Calculated properties

In2Nb3ZrC2 in P3m1, trigonal
functional: r2SCAN
unit cell volume: 130.9 Å³
number of formula units Z: 1

tungstic oxide in P4/nmm, tetragonal
functional: PBEsol
volume of the unit cell (8 atoms): 111.5 Å³

AlBiO3 in R3m, rhombohedral
functional: PBE
unit cell volume (hexagonal axes, Z = 3): 173.1 Å³

Zn2SeS in P2, monoclinic
functional: r2SCAN
cell volume: 229.7 Å³
number of formula units Z: 3
volume per atom: 19.14 Å³

Au3CuTa4Zr4 in I4mm, tetragonal
functional: SOGGA
unit cell volume: 435.8 Å³
number of atoms in the cell: 24

SnGa2S3 in P3m1, trigonal
functional: r2SCAN+rVV10
conventional cell volume: 144.4 Å³
number of atoms in the cell: 6

GaCd2NaO4 in I-42m, tetragonal
functional: optB88-vdW
volume of the unit cell: 240.4 Å³
number of atoms in the cell: 16
volume per atom: 15.02 Å³

thorium nitride chloride in R-3m, rhombohedral
functional: HSE06
unit cell volume (hexagonal axes): 431.6 Å³
number of formula units Z: 6
volume per atom: 23.98 Å³

KHgCl3 in Pm-3m
functional: SevenNet-l3i5 (machine-learned potential)
cell volume (5 atoms): 152.3 Å³

ThSbSe in P4/nmm, tetragonal
functional: r2SCAN
unit cell volume: 161.5 Å³
number of formula units Z: 2
volume per atom: 26.92 Å³

IrRu in Pm-3m, cubic
functional: PBE
cell volume V (2 atoms): 29.64 Å³

chalcopyrite cadmium germanium phosphide in I-42d, tetragonal
functional: PBEsol
unit-cell volume: 354.7 Å³
number of formula units Z: 4

PdLa2S5 in Pc, monoclinic
functional: r2SCAN+rVV10
conventional cell volume (80 atoms): 1742 Å³

RuRhAlSi in F-43m
functional: r2SCAN
unit cell volume: 203.5 Å³
number of formula units Z: 4

SnIr3Ti3Li3Si2 in Imm2, orthorhombic
functional: r2SCAN+D3(BJ)-ATM
volume of the conventional unit cell: 331.4 Å³
number of formula units Z: 2

Hg3Ni2Zr in P6/mmm, hexagonal
functional: LDA
volume of the conventional unit cell: 106.2 Å³
number of atoms in the cell: 6

In2Au2SbAs2P in Pmm2
functional: PET-OMat-S (machine-learned potential)
unit cell volume: 218.7 Å³
number of atoms in the cell: 8

V2MgF12 in P21, monoclinic
functional: r2SCAN+U+rVV10
cell volume V: 360.3 Å³
number of atoms in the cell: 30
volume per atom: 12.01 Å³

caesium hexafluorosilicate in Fm-3m, cubic
functional: r2SCAN
conventional cell volume (36 atoms): 701.3 Å³

Sb2S3O10 in C2/c, monoclinic
functional: HSE06
unit cell volume (60 atoms): 978.0 Å³

Ga5AlTi9 in Cm, monoclinic
functional: PET-OMat-S (machine-learned potential)
unit cell volume (30 atoms): 489.1 Å³

CoCuTe4 in P21/c, monoclinic
functional: r2SCAN+rVV10
conventional cell volume (12 atoms): 266.8 Å³
volume per atom: 22.23 Å³

Na5Ni2(CO3)2(PO4)2 in Pm
functional: r2SCAN+U
unit cell volume: 292.8 Å³
number of formula units Z: 1
volume per atom: 11.71 Å³

Cd6PtPdSr2 in Amm2, orthorhombic
functional: PET-OMAD-S (machine-learned potential)
unit cell volume (20 atoms): 478.0 Å³

PdK2O2 in Immm, orthorhombic
functional: PBE
unit cell volume (10 atoms): 168.8 Å³

InCl in Fm-3m
functional: r2SCAN+rVV10
cell volume (8 atoms): 252.3 Å³

PdSrH2F in P4/mmm, tetragonal
functional: r2SCAN
cell volume (5 atoms): 65.40 Å³

Th2PtH3O2 in Immm, orthorhombic
functional: r2SCAN+rVV10
volume of the conventional unit cell: 200.3 Å³
number of atoms in the cell: 16

TaHfB4 in P6/mmm, hexagonal
functional: r2SCAN
volume of the conventional unit cell: 56.76 Å³
number of formula units Z: 1
volume per atom: 9.460 Å³

paraelectric antimony sulfide iodide
functional: r2SCAN+rVV10
conventional cell volume (Z = 4): 361.6 Å³

Bi6Ca3Te2Cl8 in R-3m, rhombohedral
functional: r2SCAN+rVV10
cell volume V (hexagonal axes, 57 atoms): 1787 Å³

ZrGa2ZnN4 in R3m, rhombohedral
functional: r2SCAN+rVV10
unit cell volume (hexagonal axes): 282.5 Å³
number of atoms in the cell: 24